DFT results

r2SCAN+rVV10 shifted to the HSE06 gap predicts that Al2Ba5Se8 in Cmce has a refractive index at 589 nm (along a) of 2.45, a refractive index at 589 nm (along b) of 2.42 and a refractive index at 589 nm (along c) of 2.44.